First-principles data

compound, symmetry, system, functional, thermoelectric power at 300 K and a carrier density of 1e+18 cm⁻³ [uV/K], thermoelectric power at 300 K and a carrier density of 1e+19 cm⁻³ [uV/K], thermoelectric power at 300 K and a carrier density of 1e+20 cm⁻³ [uV/K], thermoelectric power at 300 K and a carrier density of 1e+21 cm⁻³ [uV/K]
ordered AgGaSe1.5S0.5, C2, free holes, HSE06 with spin–orbit coupling, 454, 264, 125, 68